Q: What does DFT-r2SCAN give for Cs₂Al₂O(PO₄)₂ (space group #2)?
A: The size of the Al NMR quadrupolar coupling CQ is 8.56 MHz, the highest Al NQR frequency is 2.57 MHz, the phosphorus electric field gradient (Vzz) is -4.38 ×10²¹ V/m² and the asymmetry parameter η of the P EFG tensor is 0.12.